N (nitrogen) (Pa-3, cubic); LDA; unit-cell volume (8 atoms): 133.8 Å³
CsLi<sub>2</sub>F<sub>3</sub> (I4/mmm, tetragonal); SevenNet-l3i5 (machine-learned potential); unit-cell volume: 170.1 Å³; number of atoms in the cell: 12; volume per atom: 14.18 Å³
TiMn<sub>2</sub>Ga<sub>3</sub> (Cmmm, orthorhombic); r2SCAN; unit-cell volume (12 atoms): 176.6 Å³; volume per atom: 14.72 Å³
MnCo (Pm-3m); LDA; unit-cell volume: 21.37 Å³; number of atoms in the cell: 2; volume per atom: 10.68 Å³
Zn<sub>2</sub>GaAl<sub>3</sub>O<sub>8</sub> (R-3m, rhombohedral); MACE-MPA-0 (machine-learned potential); unit-cell volume (hexagonal axes): 421.4 Å³; number of formula units Z: 3
YGaBAs<sub>3</sub> (C222<sub>1</sub>, orthorhombic); HSE06; unit-cell volume (Z = 4): 530.9 Å³
Au<sub>2</sub>Ni<sub>3</sub>Sn<sub>2</sub> (R-3m, rhombohedral); HSE06; unit-cell volume (hexagonal axes, Z = 3): 327.8 Å³
ZnGeN<sub>2</sub> (zinc germanium nitride) (P6<sub>3</sub>/mmc, hexagonal); LDA; unit-cell volume: 100.3 Å³; number of atoms in the cell: 8
SbSBr (Pnma); PET-OMAD-S+D3(BJ) (machine-learned potential); unit-cell volume: 288.1 Å³; number of formula units Z: 4
Ba<sub>2</sub>PdPtH<sub>8</sub> (C2/m, monoclinic); r2SCAN; unit-cell volume (24 atoms): 342.9 Å³
Co<sub>3</sub>RuGeSi<sub>3</sub> (R3, rhombohedral); PBE; unit-cell volume (hexagonal axes, 24 atoms): 286.5 Å³
Ir<sub>4</sub>B (P2<sub>1</sub>/m, monoclinic); r2SCAN; unit-cell volume: 524.4 Å³; number of atoms in the cell: 40; volume per atom: 13.11 Å³
Cd<sub>3</sub>BeS<sub>2</sub>Te<sub>2</sub> (Pm, monoclinic); PBEsol; unit-cell volume (Z = 1): 209.5 Å³
W3Pt6Co2Cu (Cmmm); r2SCAN; unit-cell volume (Z = 2): 346.9 Å³
Sc<sub>6</sub>ZnP<sub>2</sub>Se<sub>3</sub> (C2/m, monoclinic); r2SCAN; unit-cell volume (24 atoms): 476.6 Å³; volume per atom: 19.86 Å³
CsTiO<sub>6</sub>Cl (P312, trigonal); r2SCAN+D3(BJ)-ATM; unit-cell volume: 137.7 Å³; number of formula units Z: 1; volume per atom: 15.30 Å³